DFT results

InAlB2N4 in Pm / DFT-r2SCAN / unit cell volume (8 atoms) 72.44 Å³
CaY2HfSe6 in C2 / DFT-r2SCAN / unit cell volume (20 atoms) 572.8 Å³
PtCu in Pmmn / DFT-r2SCAN / unit cell volume (4 atoms) 54.35 Å³
Ca6SiGe5 in C2 / DFT-PBEsol / unit cell volume (Z = 2) 572.5 Å³ / volume per atom 23.85 Å³